First-principles data

Calculations on HoRh3B (space group Pm-3m) with r²SCAN yield a net moment without 4f moments of 0.50 μB per formula unit, a magnetisation without 4f moments of 0.080 T and a spin polarisation at Fermi level percent without 4f moments of 4.